DFT results

Formula	Space group	System	Functional	Remark	Result
Pb3CdS2Se2	R3m	-3% uniaxial deformation along [11-20]	GGA-PBEsol	-	calculated band gap 0.2 eV
wurtzite aluminum antimonide	-	temperature: 900, bands: hse06, carriers: electrons, doping: 19	phonons at Γ and the response to a field (r2SCAN)	-	static permittivity, as AMSET was given it 11.4; polar phonon's effective energy 41 meV
C11H19ClN2Pd	P-1	-	HSE06	-	calculated least direct gap 3.89 eV; calculated band gap with spin-orbit coupling 3.73 eV
Li2In2SiSe6	Cc	P atom occupying a Si lattice site	r2SCAN+rVV10 with HSE06 band edges	further charges may be stable	transition level above valence band (+1/-1) 2.18 eV; transition level below conduction band (+1/-1) 0.28 eV
NbAu	P4/nmm	-	optB88-vdW	-	density of states within about 0.2 eV of the Fermi level 0.850 states/eV per atom; mean Fermi velocity 4.810 10⁵ m/s
La2Ni4ZnSb3	P-4m2	-	r²SCAN	-	field gradient Vzz (La) -2.71 ×10²¹ V/m²; field gradient's asymmetry (La) 0.91; quadrupole coupling size (La) 13.5 MHz; highest NQR line (La) 2.63 MHz; field gradient Vzz (Zn) -0.71 ×10²¹ V/m²; field gradient's asymmetry (Zn) 0.00
LaCr(PO4)2	P-3	-	r2SCAN+U	-	hole mass (in the ab plane) 6.8 m_e; hole mass (along c) 2.8 m_e
ZnAl2GeSb4	I-42m	-	HSE06+D3	-	net moment 0.0 μB per atom
SeAs2O6F2	P-3	-	r2SCAN+D3(BJ)	-	mean electron mass 0.74 electron masses
CaCo2RhSi2	Imma	-	r²SCAN	-	states at the Fermi level 0.48 per eV per atom
Y6AuAg5	P2/m	La atom occupying an Y lattice site (14-fold site), sublattice concentration 1/12	r²SCAN	-	substitution energy 0.3 eV
stannite Cu2HgSiTe4	I-42m	-	r2SCAN+rVV10	-	volume 28 Å³ per atom